SnSbSe3 [P21/m, #11], recoil-free γ-ray resonance absorption by tin-119 | r2SCAN+rVV10 | Sn IS vs. CaSnO3 or SnO2 2.72 mm/s | quadrupole splitting ΔEQ of Sn -0.10 mm/s | Vzz(Sn) 1.11 ×10²¹ V/m² | asymmetry parameter η of the Sn EFG tensor 0.50
SnWO4 (tin tungstate) [P2/c, #13], recoil-free γ-ray resonance absorption by tin-119 | r²SCAN | Sn IS vs. CaSnO3 or SnO2 3.70 mm/s | quadrupole splitting ΔEQ of Sn 1.19 mm/s | Vzz(Sn) -13.7 ×10²¹ V/m² | asymmetry parameter η of the Sn EFG tensor 0.57
K2SnF6 (potassium hexafluorostannate) [P42/mnm, #136], recoil-free γ-ray resonance absorption by tin-119 | r²SCAN | Sn IS vs. CaSnO3 or SnO2 -0.28 mm/s | quadrupole splitting ΔEQ of Sn -0.22 mm/s | Vzz(Sn) 2.57 ×10²¹ V/m² | asymmetry parameter η of the Sn EFG tensor 0.56
LiSn(NH2)3 [P21/c, #14], recoil-free γ-ray resonance absorption by tin-119 | r2SCAN+rVV10 | Sn IS vs. CaSnO3 or SnO2 2.30 mm/s | quadrupole splitting ΔEQ of Sn 2.49 mm/s | Vzz(Sn) -30.0 ×10²¹ V/m² | asymmetry parameter η of the Sn EFG tensor 0.09